Simulation summary

orthorhombic Hf3FeZn2 (Cmmm, No. 65) | r2SCAN meta-GGA | unit cell volume: 412.1 Å³ | number of formula units Z: 4
monoclinic ScS2 (C2/m, No. 12) | r2SCAN+D3(BJ) | unit cell volume (Z = 4): 232.0 Å³
NiCr2SnO6 (R3) | HISS | unit cell volume (hexagonal axes, 30 atoms): 305.9 Å³
monoclinic Bi2WO4(TeO3)2 (C2/c, No. 15) | r2SCAN+rVV10 | unit cell volume (Z = 4): 851.4 Å³
IrNi (Cmmm) | DFT (PBEsol) | unit cell volume (Z = 2): 51.01 Å³
monoclinic NbMoSi4 (C2/m, No. 12) | MS1 | unit cell volume (12 atoms): 167.9 Å³ | volume per atom: 13.99 Å³
hexagonal TiTaAlC (P63mc, No. 186) | DFT-LDA | unit cell volume (Z = 2): 108.7 Å³
orthorhombic Lu2AlSi2 (Immm, No. 71) | r2SCAN+SOC | unit cell volume: 188.0 Å³ | number of atoms in the cell: 10
RhPt2Ga2 (P-3m1) | vdW-DF3-opt1 | unit cell volume: 77.04 Å³ | number of formula units Z: 1
tetragonal SrCaRuO4 (I4mm, No. 107) | DFT (PBEsol) | unit cell volume: 178.8 Å³ | number of atoms in the cell: 14 | volume per atom: 12.77 Å³
trigonal Ag3ScSb2S6 (P-31c, No. 163) | r2SCAN+rVV10 | unit cell volume: 600.5 Å³ | number of atoms in the cell: 24 | volume per atom: 25.02 Å³
tetragonal Hf5Ni21Pt5Te10 (I4, No. 79) | r2SCAN meta-GGA | unit cell volume: 1414 Å³ | number of formula units Z: 2